compound  symmetry  method  CIELAB lightness  CIE 1976 a* coordinate  b* (CIELAB color)  metric chroma C*$_{ab}$
TiRhSi$_2$  Pnma  r2SCAN meta-GGA  79  -2  4  4
Rh$_4$PtGa$_5$  P4/mmm  r2SCAN meta-GGA  73  3  2  3